DFT results

InScAl2N4 (P-42m, no. 111) by DFT (PBE) => cell volume 102.5 Å³, number of formula units Z 1
La2TaNbO8 (C2, no. 5) by DFT (PBEsol) => cell volume 325.0 Å³, number of atoms in the cell 24, volume per atom 13.54 Å³
Ca2Au2Sn (Immm, no. 71) by r2SCAN meta-GGA => cell volume (Z = 2) 245.1 Å³, volume per atom 24.51 Å³
MnCoNi2 (Pmmm, no. 47) by MEAM (force field) => cell volume (Z = 1) 45.27 Å³
MgPb3Se2Te2 (Cmmm, no. 65) by MACE-MPA-0 (machine-learned potential) => cell volume 491.9 Å³, number of formula units Z 2
CsLiPdF6 (P312, no. 149) by HSE06 hybrid DFT => cell volume 161.0 Å³, number of formula units Z 1
La2CoSn4 (Amm2, no. 38) by r2SCAN meta-GGA => cell volume 371.8 Å³, number of atoms in the cell 14
La2AlN3 (C2/c, no. 15) by r2SCAN meta-GGA => cell volume 735.8 Å³, number of formula units Z 8
MgFeGa (Cmcm, no. 63) by r2SCAN meta-GGA => cell volume 1105 Å³, number of atoms in the cell 72, volume per atom 15.35 Å³
CoCu2In (P4/mmm, no. 123) by r2SCAN meta-GGA (remark: doubtful: the run may have ended in a false, metastable or unconverged electronic or spin state) => cell volume 52.74 Å³, number of atoms in the cell 4
AgHg2InTe4 (I-42m, no. 121) by r2SCAN+rVV10 => cell volume 545.4 Å³, number of formula units Z 2, volume per atom 34.09 Å³
Sr4OSe3 (R-3m, no. 166) by SevenNet-l3i5 (machine-learned potential) => cell volume (hexagonal axes) 659.2 Å³, number of atoms in the cell 24
CeAg3As2 (P-3m1, no. 164) by SevenNet-0 (machine-learned potential) => cell volume 123.6 Å³, number of atoms in the cell 6, volume per atom 20.60 Å³
HfTi3O8 (P2/m, no. 10) by SevenNet-0 (machine-learned potential) => cell volume 134.4 Å³, number of formula units Z 1
Yb2Pb (P63/mmc, no. 194) by r2SCAN meta-GGA => cell volume (6 atoms) 174.5 Å³
Zr8Pt2AgAu (I4/mmm, no. 139) by HSE06 hybrid DFT => cell volume (24 atoms) 493.6 Å³, volume per atom 20.57 Å³